[r2SCAN] Na4CrIr3S8 (sodium chromium iridium sulfide) (R-3m, no. 166): electron effective mass in the ab plane = 0.70 m_e, effective mass of electrons along the crystallographic c axis = 1.4 m_e
[r2SCAN+rVV10] Ba3O5Si (I4/mcm, no. 140), (101) face (remark: about 2.0 eV less on a face of like energy): surface electron affinity Eea calculated with a semilocal XC functional = 0.51 eV, semilocal ionisation potential IP = E_vac − EV = 4.44 eV
[r2SCAN] BaMgSi (Pnma), at 600 K: lattice thermal conductivity (κl) along [100] = 1.2 W/(m K), LTC along the b-axis = 1.5 W/(m K), κL along c = 0.82 W/(m K)
[r2SCAN+rVV10] Cl3I3SeTl8 (R-3m, no. 166): E_f = -0.8 eV/atom
[r2SCAN] Co4RhS8 (cobalt rhodium sulfide) (C2/m, no. 12): average volume per atom = 15 Å³ per atom
[r2SCAN] intermetallic LaRh3Al2 (P6/mmm, no. 191): C11 = 243 GPa, C12 = 71.1 GPa, C13 = 112 GPa, C33 = 244 GPa, C44 = 70.8 GPa
[r2SCAN+rVV10] La4N2Te2S (C2/m), at 600 K: median phonon group velocity (heat-carrying modes, κ_max direction) = 1.5 km s⁻¹, median relaxation time of heat-carrying phonons along the highest-κ direction = 4.5 ps
[r2SCAN] clinopyroxene O3SiZn: average total dielectric constant (electronic + ionic) = 8.1, mean polar phonon frequency = 66 meV, mean energy of the phonon modes ⟨Eph⟩ = 57 meV
[HSE06] trigonal Bi2Mg3: computed bandgap energy = 0.2 eV; vs experiment: Bi2Mg3 (amorphous): band gap 0.15 eV (film)
[r2SCAN] YAuSi (P-6m2): main component Vzz of the EFG tensor at Y = -0.43 ×10²¹ V/m², electric field gradient asymmetry η at the yttrium nucleus = 0.00, electric field gradient asymmetry η at the silicon nucleus = 0.00
[HSE06] NaFeTc2O8 (C2/m): computed bandgap energy = 0.0 eV
[rMGGAC] Cu2MnSiSe4 (I-42m), +1.6% biaxial strain in the (001) plane: maximum local spin moment = 4.472 Bohr magnetons
[r2SCAN+rVV10] LaSnSb2 (lanthanum tin antimonide) (P4/mmm, no. 123): unscreened plasma frequency = 6.79 eV, Fermi velocity vF (rms) = 9.11 ×10⁵ m/s, λ × ρ0 = 10.4 ×10⁻¹⁶ Ω m², minimum plasma frequency = 5.92 eV, maximum plasma frequency = 7.19 eV, product of resistivity and electron mean free path along the most favourable axis = 9.42 ×10⁻¹⁶ Ω m²
[PBEsol] ordered Zr0.25Hf0.75N (I4/mmm, no. 139), on the lattice of ZrTi3N4: intrinsic resistivity at 300 K = 7 μΩ·cm
[r2SCAN] LiMgPdSn-type CoRuSiV: unscreened plasma frequency = 1.55 eV, Fermi velocity vF (rms) = 1.74 ×10⁵ m/s, λ × ρ0 = 51.8 ×10⁻¹⁶ Ω m², degree of spin polarization of the current = 100 %
[r2SCAN] La2AgZn4Ge3 (lanthanum silver zinc germanide) (P-4m2, no. 115): La 5d orbital occupancy per atom = 2.4, La 5d-band center vs. EF (occupied states) = -2.71 eV, La 4f orbital occupancy per atom = 0.2, La 4f-band center vs. EF (occupied states) = -1.89 eV, Ag 4d orbital occupancy per atom = 9.8, Ag 4d-band center vs. EF (occupied states) = -5.30 eV